Crystal  Symmetry  Functional  Result
Ba2In3Sn4 intermetallic  Cmce, orthorhombic  DFT-r2SCAN  Ba 5d contribution to N(EF) in states per eV per Ba atom 0.31; In 5s contribution to N(EF) in states per eV per In atom 0.071; In 5p contribution to N(EF) in states per eV per In atom 0.14; Sn 5s contribution to N(EF) in states per eV per Sn atom 0.060; Sn 5p contribution to N(EF) in states per eV per Sn atom 0.53
V5GaAl2 intermetallic  I4/mmm, tetragonal  DFT-r2SCAN  V 3d contribution to N(EF) in states per eV per V atom 1.17; Ga 4s contribution to N(EF) in states per eV per Ga atom 0.012; Ga 4p contribution to N(EF) in states per eV per Ga atom 0.15; Al 3p contribution to N(EF) in states per eV per Al atom 0.18
MgInGa intermetallic  F-43m, cubic  DFT-r2SCAN  In 5s contribution to N(EF) in states per eV per In atom 0.089; In 5p contribution to N(EF) in states per eV per In atom 0.13; Ga 4s contribution to N(EF) in states per eV per Ga atom 0.028; Ga 4p contribution to N(EF) in states per eV per Ga atom 0.21
Ta2Pt9Al  P4/mmm  DFT-r2SCAN  Ta 5d contribution to N(EF) in states per eV per Ta atom 1.43; Pt 5d contribution to N(EF) in states per eV per Pt atom 0.28; Al 3p contribution to N(EF) in states per eV per Al atom 0.42
yttrium nickel iridium phosphide Y2NiIr4P3  P-4m2, tetragonal  DFT-r2SCAN  Y 4d contribution to N(EF) in states per eV per Y atom 0.25; Ni 3d contribution to N(EF) in states per eV per Ni atom 0.73; Ir 5d contribution to N(EF) in states per eV per Ir atom 0.26; P 3p contribution to N(EF) in states per eV per P atom 0.11
yttrium iron germanide Y2Fe3Ge4  Cmce, orthorhombic  DFT-r2SCAN  Y 4d contribution to N(EF) in states per eV per Y atom 0.39; Fe 3d contribution to N(EF) in states per eV per Fe atom 0.80; Ge 4s contribution to N(EF) in states per eV per Ge atom 0.018; Ge 4p contribution to N(EF) in states per eV per Ge atom 0.18
YHfRu2 intermetallic  P4/mmm, tetragonal  DFT-r2SCAN  Y 4d contribution to N(EF) in states per eV per Y atom 0.23; Hf 5d contribution to N(EF) in states per eV per Hf atom 0.30; Ru 4d contribution to N(EF) in states per eV per Ru atom 0.29
strontium protactinium neptunium nitride Sr4PaNp3N8  R-3m, rhombohedral  DFT-r2SCAN  Sr 4d contribution to N(EF) in states per eV per Sr atom 0.13; Pa 6d contribution to N(EF) in states per eV per Pa atom 0.053; Pa 5f contribution to N(EF) in states per eV per Pa atom 0.16; Np 6d contribution to N(EF) in states per eV per Np atom 0.14; Np 5f contribution to N(EF) in states per eV per Np atom 0.77; N 2p contribution to N(EF) in states per eV per N atom 0.041